Computed values

Compound & Symmetry & Functional & Result \\
\hline
wakefieldite (YVO$_4$) & - & r²SCAN & average on-site IFC (Y) 207 N/m; average on-site IFC (V) 821 N/m; average on-site IFC (O) 246 N/m \\
Mn$_3$B$_7$O$_{13}$F boracite & - & r2SCAN+U & average on-site IFC (Mn) 145 N/m; average on-site IFC (B) 546 N/m; average on-site IFC (O) 422 N/m; average on-site IFC (F) 72 N/m \\
ScSe$_2$ & C2/m & r²SCAN & average on-site IFC (Sc) 111 N/m; average on-site IFC (Se) 108 N/m \\
TaAs & I4$_1$md & r²SCAN & average on-site IFC (Ta) 254 N/m; average on-site IFC (As) 233 N/m \\